PET-OMat-S (machine-learned potential) run on Zn₇S₃Te₄ (Imm2), +4.5% shear deformation between [001] and [100] finished: softest optical mode frequency at q = 0 (negative if unstable) = 36.05 cm^-1
r²SCAN run on TiVB4 (Immm) finished: maximum ρλ over the transport axes = 11.3 ×10⁻¹⁶ Ω m²
r²SCAN run on Sc₈Fe₂Ga (C2/m) finished: average QTAIM atomic volume of Sc = 15.2 Å^3, average QTAIM atomic volume of Fe = 35.9 Å^3, average QTAIM atomic volume of Ga = 39.9 Å^3
r2SCAN+U run on TlNiO3 (Pnma) finished: optical absorption per unit volume of a small spherical particle in water between 400 and 700 nm = 16 μm²/μm³, optical absorption per unit volume of a small spherical particle in water between 700 and 1350 nm = 12 μm²/μm³
PBEsol+SOC run on EuPd3B (Pm-3m) finished: average DOS within approximately ±0.2 eV of the Fermi level = 1.875 states/eV per atom, highest spin moment of any atom = 6.395 Bohr magnetons, largest magnitude of the atomic orbital moment μL = 0.620 Bohr magnetons
r2SCAN+U shifted to the HSE06 gap run on TiV₇O₁₂ (P1) finished: refractive index at 589 nm at 24° to the c axis = 2.40, refractive index at 589 nm nearly normal to the bc plane = 2.69, index of refraction at 31° to the b-axis for a wavelength of 589 nm = 2.71
r2SCAN+D3(BJ) run on C₃H₃N₃S₃ (P1̄) finished: softest optical mode frequency at q = 0 (negative if unstable) = 23.09 cm^-1
PBEsol run on lanthanum chromate(V) (I4₁/a), opposite spins on successive (001) layers finished: net magnetization = 0.0 Bohr magnetons per atom